Task: estimate the DFT (r2SCAN) result for Pd15TcSe32 in P1 (spin-restricted).
Answer: ρ_calc 7.00 g/cm^3, energy of cohesion 3.39 eV atom⁻¹ and density of states at the Fermi energy 0.207 per eV per atom

Q: What does r2SCAN+rVV10 give for (ZnO)0.802(Al2O3)0.198 glass (remark: a learned potential made the glass)?
A: The density d is 4.51 g/cm^3.

Task: estimate the DFT (r2SCAN) result for Fe54Co16B30 glass (at.%) (remark: a learned potential made the glass).
Answer: volumetric mass density 7.337 g/cm^3, average number of nearest neighbors per atom 11.975, average distance between bonded atoms 2.398 angstrom and formation energy -0.027 eV atom⁻¹

Q: What does rev-vdW-DF2 give for AuGa6Br6Cl5 in P1?
A: The ρ_calc is 4.08 g/cm^3.